Computed values

KCuSe [P63/mmc], P substituting for Se, 1 in 8 / HSE06 (remark: doubtful: it includes the strain energy of another functional's geometry) / energy of substitution: 2.02 eV
calcium pyrotantalate [Fd-3m], C_O (next to 4 Ca), substituted fraction x = 1/28 / HSE06 / energy of substitution: 9.19 eV